compound; symmetry; system; functional; remark; heat of formation [eV per atom]
CaCo3Si2; P6/mmm; -; r2SCAN; -; -0.37
AsSBr; P-1; -; RPA@r²SCAN; doubtful: it includes the strain energy of another functional's geometry; -0.35
tetragonal CsPb2Br5; I4/mcm; -; BLYP; -; -1.22
lanthanum tantalum oxynitride; P21/c; -; r2SCAN; -; -2.25
B3GaN4; P3m1; -; RPA@r²SCAN; -; -0.77
MgZr; P-3m1; -; r2SCAN; -; 0.04
InCu3Au4Sn4; C2/m; -; r²SCAN+SOC; doubtful: it includes the strain energy of another functional's geometry; -0.03
MgBeO2; Pna21; -; r2SCAN; -; -2.87
GeTa4Mo4Se15; Cm; -; r2SCAN; -; -0.73
ZnMoF5; P21/c; -; r²SCAN+U; -; -2.65
Nb6SnSb; Amm2; -; r2SCAN; -; -0.21
Mg2ScWO6; R3; -; WC; doubtful: it includes the strain energy of another functional's geometry; -2.71
Fe17O18; P-1; -; r²SCAN+U; -; -1.45
CdSe0.5Te0.5; P63mc; random substitutional alloy; r²SCAN+rVV10; -; -0.61
Ti2Pt2GeC; R3m; -; PBEsol; -; -0.15
La16MnCu15Sb32; I-42m; -; PBEsol; -; -0.74